1. CuC10N2H6I4Cl2 (space group P-1): r2SCAN+rVV10 B/G ratio 2.23, vl 2.48 km s⁻¹, speed of sound (transverse waves) 1.31 km s⁻¹, average sound velocity 1.47 km s⁻¹, Debye temp. 169 K, glass limit of κ_lat 0.42 W/mK
2. RhSbS (space group Pmn21), cell parameters taken from RhAsS: HSE06 hybrid DFT computed bandgap energy 0.76 eV
3. Ba2Mn3As2O2 (space group I4/mmm): r2SCAN meta-GGA Ba 5p PDOS per atom integrated over occupied states 5.9, occupied Ba 5p band centre relative to EF -13.87 eV, Mn 3d PDOS per atom integrated over occupied states 5.4, occupied Mn 3d band centre relative to EF -4.06 eV, As 4s PDOS per atom integrated over occupied states 1.7, occupied As 4s band centre relative to EF -11.69 eV
4. Mg2STe (space group R3m): HSE06 hybrid DFT computed lowest direct band-gap energy E_dir 2.331 eV
5. KTi4N5 (space group R-3m): r2SCAN meta-GGA B0 199 GPa
6. MnSb2O4 (space group P42/mbc): r2SCAN+U bandgap pressure coefficient αP -31.1 meV/GPa, computed band gap volume deformation potential 1.47 eV, computed dE_g^dir/d ln V 1.41 eV, relative change in magnetic moment per unit volumetric strain, (dM/M)/(dV/V) 0.06, inverse volume compressibility 47.2 GPa
7. KLaSe2 (space group P63/mmc): GGA-PBEsol lowest zone-centre optic mode frequency (negative when imaginary) 30.93 1/cm, mean clamped-ion dielectric constant 5.438, direction-averaged n(0) 2.332, optical anisotropy Δn (ne − no) -0.324
8. Sc2Ga3Al3 (space group Pmmm): r2SCAN meta-GGA B0 90 GPa
9. CuAl2-type dimolybdenum boride: DFT-LDA electronic density of states near the Fermi level (within about 0.4 eV) 0.648 states/eV per atom
10. Li2Ta5Ru3Ir3Al2Sn3 (space group C2), (201) facet: r2SCAN meta-GGA (remark: may be polar) surface energy σ 2.29 J/m²
11. Sc6SnGe2S3 (space group C2/m): HSE06 hybrid DFT computed bandgap energy 0.00 eV
12. AgNi3O2F6 (space group P-3m1): r2SCAN+U plasmonic quality factor −ε1/ε2 at 633 nm 0.02, solar absorptance of an opaque sample 73 %, VLT (10 nm film) 72 %, hyperbolic window width 0.09 eV, mean imaginary part of the interband dielectric function from 800 to 2500 nm 7.5
13. HfZr2Pd (space group P4/mmm): r2SCAN meta-GGA ε′(633 nm) -9.9, imaginary permittivity ε″ at 633 nm 26
14. P21212 Pd7Se4(010) on P42/mnm TiO2(101): r2SCAN+rVV10 minimum interfacial distance 2.15 Å, interfacial dipole -0.11 eV
15. behierite (tantalum borate): HSE06 hybrid DFT computed bandgap energy 5.25 eV
16. hexagonal Mg(0001)/tetragonal CaCrO4(100): r2SCAN+rVV10 (remark: this method failed a lab check: work of separation) ideal work of separation (W_sep) 2.64 J/m²
17. WCo4Ga3 (space group P4/mmm): OFR2 electronic density of states near the Fermi level (within about 0.2 eV) 0.602 states/eV per atom
18. MgSc2GeN4 (space group I-42m): GGA-PBEsol effective mass of electrons 0.40 m_0
19. BiScIn2S6 (space group P21/m): r2SCAN+rVV10 elastic modulus c44 17.2 GPa, elastic modulus c55 17.5 GPa, elastic modulus c66 13.4 GPa, elastic modulus c15 -4.3 GPa, elastic modulus c25 4.2 GPa, elastic modulus c35 7.4 GPa
20. HfSc2Mn3Ge3 (space group Amm2): GGA-PBEsol magnetization M 0.69 Bohr magnetons per atom
21. Hg3STe2 (space group Cmc21): Stillinger-Weber (force field) (remark: without LO-TO splitting) ω_max(Γ) 335 1/cm
22. LaCu3S3 (space group P-31m): HSE06 hybrid DFT ε_inf 7.54, refractive index 2.75, birefringence magnitude 0.179, reflectance R (hν < Eg) 0.217, αel 21.5 Å³ per formula unit
23. Sc3ZrO6 (space group P21/m), (100) surface, ending in Sc over O and, on the other side, ending in O over O and Zr: r2SCAN meta-GGA mean specific surface energy 1.54 J/m², average isotropic surface stress (positive = tensile) -0.8 N/m
24. PdCrSe4 (space group C2/m): r2SCAN+rVV10 largest sphere-integrated spin magnetic moment 2.72 μB